First-principles data

[rVV10] HfPdSe4 in P2/m, No. 10: unit cell volume = 142.4 Å³, number of atoms in the cell = 6, volume per atom = 23.74 Å³
[PET-MAD-S 1.6 (machine-learned potential)] Sc3InN4 in C2/c, No. 15: volume of the unit cell (32 atoms) = 372.8 Å³
[r2SCAN+SOC] Mg4GaSn in P4/mmm, No. 123: volume of the unit cell = 144.2 Å³, number of formula units Z = 1
[PET-OMat-S (machine-learned potential)] Rh2Ni2AsP in P4mm: cell volume = 76.42 Å³, number of atoms in the cell = 6
[DFT-r2SCAN] Hf2TiIrSi4 in Pm, No. 6: unit-cell volume = 124.7 Å³, number of formula units Z = 1, volume per atom = 15.59 Å³
[DFT-PBEsol] VMo4Si3 in I4/mcm, No. 140: volume of the unit cell (Z = 4) = 438.7 Å³, volume per atom = 13.71 Å³
[DFT-r2SCAN] Nb3Te in Pm-3n, No. 223: cell volume V = 146.0 Å³, number of formula units Z = 2
[DFT-r2SCAN] BiOsO4 in C2/c, No. 15: unit cell volume (24 atoms) = 303.8 Å³
[DFT-r2SCAN] LiCa3ErO5 in Cc, No. 9: cell volume = 524.4 Å³, number of formula units Z = 4, volume per atom = 13.11 Å³
[r2SCAN+rVV10] MgSb2SiTe6 in P-3, No. 147: volume of the conventional unit cell = 1913 Å³, number of formula units Z = 6, volume per atom = 31.89 Å³
[DFT-PBE] δ2-MoN: conventional cell volume = 40.28 Å³, number of atoms in the cell = 4
[DFT-r2SCAN] LiZnPO4 in I-4, No. 82: unit cell volume (14 atoms) = 164.8 Å³
[PBEsol0] rhombohedral Lu6MoO12: volume of the conventional unit cell (hexagonal axes, 57 atoms) = 711.5 Å³
[OFR2] Hf3N in P6322: unit cell volume = 136.2 Å³, number of formula units Z = 2
[DFT-PBE] ScZr2Ru2Cu in P-3m1, No. 164: cell volume (6 atoms) = 103.7 Å³
[r2SCAN+rVV10] Li5In2Al3S10 in C222: unit cell volume = 826.8 Å³, number of atoms in the cell = 40